Within r2SCAN+rVV10, triclinic Ag2CdPdCl6 in P1, triclinic is found to have a volume of 23.2 Å³ per atom. The (111) surface plane of tetragonal Pd2GaSn3 in I-42d, tetragonal was studied in DFT-r2SCAN, where its surface energy equals 0.70 J m⁻².